Formula & Space group & Theory & Remark & Result \\
\hline
bismuth manganese oxide (BiMnO4) & P2/c, monoclinic & r2SCAN+U & - & hole effective mass at 17° from the a axis 1.7 m_e; hole effective mass at 17 degrees from the direction perpendicular to the ab plane 4.3 m_e; hole effective mass along the b axis 5.8 m_e \\
TiVCr4 & F-43m & GGA-PBEsol & - & lowest zone-center optical phonon frequency (negative if imaginary) 227.6 cm⁻¹ \\
Sn3S2Te4 & P3m1, trigonal & HSE12 & - & calculated band gap 0.00 eV \\
BaCa3Ge4O12 & Pm, monoclinic & rigid-ion Morse (force field) & doubtful & mean atomic volume 10.9 Å³/atom \\